## Rb4STe (space group R-3m)
GGA-PBEsol results
lowest zone-centre optic mode frequency (negative when imaginary): 39.65 1/cm
mean high-frequency relative permittivity: 3.433
mean long-wavelength refractive index: 1.853

## BaCdMgTe3 (space group Cmcm)
GGA-PBEsol results
lowest zone-centre optic mode frequency (negative when imaginary): 28.36 1/cm

## Cu3VTe2Se2 (space group Cmm2)
r²SCAN results
remark: signs depend on the cell's orientation
d31 (SHG): 25.1 pm/V
d33 (SHG): -17.4 pm/V
d32 (SHG): -3.60 pm/V

## Ba3Y2O6 (space group I4/mmm), (001) surface
r²SCAN results
E_surf: 0.67 J/m²

## strontium titanium trioxide (SrTiO3) (space group P21/m), at 300 K
r²SCAN results
cubic anharmonic force as a percentage of the harmonic force at classical thermal displacements: 15
four-phonon percentage of the total scattering rate of heat-carrying phonons: 15
percentage contribution of tunneling to thermal conductivity: 5

## BeCr2O4 (space group Pnma), at 300 K
r2SCAN+U results
phononic part of the thermal conductivity: 48 W/mK
isotopically pure lattice thermal conductivity: 48 W/mK
lattice thermal conductivity κ_L for 100 nm grains: 20 W/mK
thermal diffusivity α (lattice only): 16 mm²/s
constant-volume heat capacity: 2.96 MJ/(m³ K)
heat-capacity-weighted mean anharmonic linewidth relative to frequency (%): 0.41

## scheelite-type BaWO4 (space group I41/a), W vacancy
r2SCAN with HSE06 band edges results
trap level E_t − E_v (2-/-): 3.70 eV
trap depth E_c − E_t (2-/-): 2.62 eV
trap level E_t − E_v (3-/2-): 3.75 eV
trap depth E_c − E_t (3-/2-): 2.56 eV

## BaTa7O9 (space group P4/mmm)
Ziman's formula (on r2SCAN's electron-phonon coupling, with PBEsol's spin-orbit correction) results
phonon-limited TCR at 300 K (r2SCAN, including any SOC correction): 0.397 % per K

## VMoSi (space group P-62m)
r²SCAN results
absolute value of eQV_zz/h at the molybdenum nucleus: 3.44 MHz
max. NQR freq. (Mo): 1.03 MHz

## Sr3CaSn4O12 (space group Pm), (010) surface, ending in SrCaO2 over O and, on the other side, ending in O over O and 2 Sn
r²SCAN results
γ_avg: 1.32 J/m²
E_SS − E_V (filled surface states): 0.22 eV
lowest empty surface level below the bottom of the conduction band: 0.97 eV
azimuthally averaged mean surface stress (tensile > 0): 1.7 N/m

## KLiSn (space group I4/mmm)
r²SCAN results
reflection dip wavelength λ_dip: 730 nm
reflectivity at the dip: 17 %

## Hf2TiS5Se (space group Cm), two-dimensional (2D) nanosheet, 1 layer
HSE06+D3 results
computed electronic band gap: 1.32 eV

## RaPbF6 (space group Cmme)
r²SCAN results
average volume per atom: 16.2 Å³/atom

## RbBr, neutral Br vacancy, rock-salt, charge 0, unpaired electrons: 1
RPA+ on HSE06's orbitals results
remark: this method missed its lab check
formation energy with the chemical potential set to half the energy of a free Br2 molecule: 4.58 eV

## CsKS (space group R-3m)
PBEsol+D3(BJ) results
electron band mass: 0.35 m₀

## V7Ir(116) surface (space group I4/mmm)
r²SCAN results
vacuum work function: 4.42 eV